DFT results

[DFT (r2SCAN)] tetragonal Pd6ZrSr [P4/mmm]: bulk modulus = 122 GPa